Calculated properties

| compound | space group | case | functional | result | experimental value |
|---|---|---|---|---|---|
| MnGeTeO6 | P312 | - | r²SCAN+U | isochoric heat capacity C<sub>V</sub> at T = 50 K 18.9 J/(mol K); isochoric heat capacity C<sub>V</sub> at T = 100 K 57.6 J/(mol K); isochoric heat capacity C<sub>V</sub> at T = 200 K 121.5 J/(mol K); isochoric heat capacity C<sub>V</sub> at T = 298 K 161.1 J/(mol K); isochoric heat capacity C<sub>V</sub> at T = 600 K 204.3 J/(mol K); isochoric heat capacity C<sub>V</sub> at T = 1000 K 216.9 J/(mol K) | - |
| tellurium trioxide (TeO<sub>3</sub>) | No. 167 | - | r²SCAN | 298.15 K entropy 61.28 J/(mol K) | standard entropy 63.48 J/(mol K) (298 K) |
| MgNiAu<sub>6</sub> | No. 123 | - | r²SCAN | E<sub>hull</sub> 68 meV per atom; cohesive energy of the solid 3.50 eV/atom; D(E<sub>F</sub>) 0.36 per eV per atom; bare electronic specific heat coefficient γ 6.72 mJ/(mol K²); volumetric mass density 15.9 g/cc; formation energy per atom including spin-orbit coupling -0.157 eV/atom | - |
| Mo<sub>2</sub>IrNi | No. 123 | - | PET-OMAD-S (machine-learned potential) | lowest optical-branch frequency at the BZ center (negative for an imaginary mode) 139.4 cm⁻¹; linear CTE α<sub>avg</sub> (300 K) 6.591 ×10⁻⁶ K⁻¹; overall Grueneisen parameter (T = 300 K) 1.878; constant-pressure heat capacity (Cp) at 300 K 95.16 J/(mol K); 298.15 K entropy 126.04 J/(mol K) | - |
| Ru<sub>2</sub>Co<sub>3</sub>Ga | No. 65 | - | PBEsol+DMFT | γ 51.984 mJ/(mol K²) | - |
| hcp barium (Ba) | No. 194 | started as Cmcm | GGA-PBEsol | 298.15 K entropy 62.41 J/(mol K) | Ba (bcc, Im-3m): standard entropy 62.8 J/(mol K) (298 K) |
| Ti<sub>4</sub>N<sub>5</sub> | No. 87 | - | r²SCAN, harmonic | r2SCAN first phonon gap ω<sub>top</sub>/ω<sub>bottom</sub> (no gap = 1) 1; E<sub>ZPE</sub> (r2SCAN) 75.7 meV per atom; harmonic vibrational entropy at 298 K from r2SCAN 136.8 J/(mol K) | - |
| Zr<sub>2</sub>PtGe | No. 11 | - | r²SCAN | E<sub>hull</sub> 54 meV per atom; cohesive energy of the solid 6.25 eV/atom; D(E<sub>F</sub>) 0.66 per eV per atom; bare electronic specific heat coefficient γ 6.20 mJ/(mol K²); volumetric mass density 9.63 g/cc; formation energy per atom including spin-orbit coupling -1.015 eV/atom | - |
| NbVF6 | P-1 | - | r²SCAN+U | isochoric heat capacity C<sub>V</sub> at T = 50 K 36.0 J/(mol K); isochoric heat capacity C<sub>V</sub> at T = 100 K 86.4 J/(mol K); isochoric heat capacity C<sub>V</sub> at T = 200 K 143.2 J/(mol K); isochoric heat capacity C<sub>V</sub> at T = 298 K 168.0 J/(mol K); isochoric heat capacity C<sub>V</sub> at T = 600 K 190.4 J/(mol K); isochoric heat capacity C<sub>V</sub> at T = 1000 K 196.0 J/(mol K) | - |
| LaCo<sub>2</sub>In | No. 51 | - | r²SCAN | E<sub>hull</sub> 109 meV per atom; cohesive energy of the solid 4.17 eV/atom; D(E<sub>F</sub>) 0.71 per eV per atom; bare electronic specific heat coefficient γ 6.68 mJ/(mol K²); volumetric mass density 7.65 g/cc | - |
| NdScSb | No. 139 | - | r²SCAN+rVV10 | E<sub>hull</sub> 0.0 meV per atom; D(E<sub>F</sub>) 0.88 per eV per atom; bare electronic specific heat coefficient γ 6.24 mJ/(mol K²); volumetric mass density 6.32 g/cc; net non-4f magnetic moment 0.00 μB per formula unit; formation energy per atom including spin-orbit coupling -1.032 eV/atom | - |
| MgAu<sub>7</sub>Al<sub>2</sub> | No. 139 | - | r²SCAN | E<sub>hull</sub> 8 meV per atom; cohesive energy of the solid 3.64 eV/atom; D(E<sub>F</sub>) 0.28 per eV per atom; bare electronic specific heat coefficient γ 6.6 mJ/(mol K²); volumetric mass density 13.48 g/cc; formation energy per atom including spin-orbit coupling -0.360 eV/atom | - |
| Na<sub>2</sub>PtTe<sub>2</sub> | No. 36 | - | r²SCAN+rVV10, harmonic, at constant volume | r²SCAN-calculated harmonic lattice heat capacity C<sub>v</sub> at 298 K 121.0 J/(mol K) | - |
| Pd<sub>2</sub>Ag<sub>8</sub>Au | No. 12 | - | r²SCAN | E<sub>hull</sub> 11 meV per atom; cohesive energy of the solid 3.21 eV/atom; D(E<sub>F</sub>) 0.28 per eV per atom; bare electronic specific heat coefficient γ 7.2 mJ/(mol K²); volumetric mass density 11.43 g/cc; formation energy per atom including spin-orbit coupling -0.064 eV/atom | - |
| Ni<sub>6</sub>CuGa<sub>5</sub> | No. 65 | - | r²SCAN | E<sub>hull</sub> 26 meV per atom; cohesive energy of the solid 4.16 eV/atom; D(E<sub>F</sub>) 0.46 per eV per atom; bare electronic specific heat coefficient γ 13.2 mJ/(mol K²); volumetric mass density 9.01 g/cc | - |
| Na<sub>2</sub>UZr<sub>2</sub>Se<sub>6</sub> | No. 12 | - | r²SCAN+rVV10 | E<sub>hull</sub> 30 meV per atom; cohesive energy of the solid 4.87 eV/atom; D(E<sub>F</sub>) 0.33 per eV per atom; bare electronic specific heat coefficient γ 8.7 mJ/(mol K²); volumetric mass density 5.60 g/cc; formation energy per atom including spin-orbit coupling -1.548 eV/atom | - |
| WRh<sub>4</sub> | No. 139 | - | PBEsol+DMFT | γ 13.645 mJ/(mol K²) | - |
| La<sub>3</sub>CoGa<sub>3</sub> | No. 12 | - | r²SCAN | E<sub>hull</sub> 71 meV per atom; cohesive energy of the solid 4.10 eV/atom; D(E<sub>F</sub>) 0.58 per eV per atom; bare electronic specific heat coefficient γ 9.52 mJ/(mol K²); volumetric mass density 6.65 g/cc | - |
| HoNi4P2 | P42/mnm | - | r²SCAN | vibrational entropy at 50 K 11.9 J/(mol K); vibrational entropy at 100 K 52.5 J/(mol K); vibrational entropy at 200 K 133.7 J/(mol K); vibrational entropy at 298 K 193.9 J/(mol K); vibrational entropy at 600 K 309.4 J/(mol K); vibrational entropy at 1000 K 397.6 J/(mol K) | - |
| ErCd<sub>3</sub> | No. 63 | - | r²SCAN | E<sub>hull</sub> 0.0 meV per atom; D(E<sub>F</sub>) 0.41 per eV per atom; bare electronic specific heat coefficient γ 3.84 mJ/(mol K²); volumetric mass density 9.19 g/cc | - |
| ZrNbNiP(010) | No. 11 | 3.6 Å film | PBEsol+DMFT | γ 8.412 mJ/(mol K²) | - |
| CmHCl<sub>2</sub> | No. 160 | - | r²SCAN+rVV10 | vibrational entropy at 50 K 0.41 k_B per atom; vibrational entropy at 100 K 1.18 k_B per atom; vibrational entropy at 200 K 2.43 k_B per atom; vibrational entropy at 298 K 3.30 k_B per atom; vibrational entropy at 600 K 5.02 k_B per atom; vibrational entropy at 1000 K 6.42 k_B per atom | - |
| ordered YTe<sub>0.75</sub>S<sub>0.25</sub> | No. 166 | - | r²SCAN+rVV10 | E<sub>hull</sub> 55 meV per atom; cohesive energy of the solid 5.22 eV/atom; D(E<sub>F</sub>) 0.39 per eV per atom; bare electronic specific heat coefficient γ 1.82 mJ/(mol K²); volumetric mass density 5.95 g/cc; formation energy per atom including spin-orbit coupling -1.718 eV/atom | - |
| Ir<sub>2</sub>RhAl<sub>3</sub> | No. 65 | - | PBEsol+DMFT | γ 4.374 mJ/(mol K²) | - |